SrLaSbS (R3m) (on the lattice of SrLaAsS) was studied in HISS+SOC, where its calculated Eg (direct) equals 0.971 eV.
Within GGA-PBEsol, AlSb (P63/mmc) (+2% biaxial strain in the (0001) plane) (remark: doubtful) is found to have an E_strain of 4.645 meV per atom.
Electrons in the conduction band of Ga2CaP2 (P63/mmc, hexagonal) was studied in r2SCAN + spin-orbit coupling (remark: The undoped crystal's own electrons and holes change the coefficient by 10 μV/K or more up to 10¹⁸ per cm³ at 600 K and up to 10¹⁹ at 900 K, and the second set's often at heavier doping and lower temperature too. Those values hang on the gap, and on giving electrons and holes the same relaxation time. r2SCAN usually makes a gap too narrow. HSE06 gives these bands a gap of 0.76 eV), where its peak τ-scaled power factor σS²/τ at room temperature equals 24 ×10¹⁰ W/(m K² s), its peak τ-scaled power factor σS²/τ at 600 K equals 60 ×10¹⁰ W/(m K² s) and its peak τ-scaled power factor σS²/τ at 900 K equals 100 ×10¹⁰ W/(m K² s).
AlNi2Tb2 (Immm, orthorhombic) was studied in r2SCAN meta-GGA, where its average volume per atom equals 18.6 Å³/atom.
CuAgIn2Se4 (I-4) was studied in rev-vdW-DF2, where its average volume per atom equals 26.6 Å³/atom.
RuLi2F6 (P42/mnm, tetragonal) was studied in r2SCAN meta-GGA, where its c-axis hole mass mh,c equals 35 mₑ.
Within r2SCAN meta-GGA, PaCeBa2N4 (P2/m, monoclinic) is found to have an average volume per atom of 18.4 Å³/atom.
Au12Cu3V (P4/mmm, tetragonal) was studied in r2SCAN meta-GGA, where its average Bader volume of V equals 10.8 Å^3, its average Bader volume of Cu equals 11.6 Å^3 and its average Bader volume of Au equals 18.0 Å^3.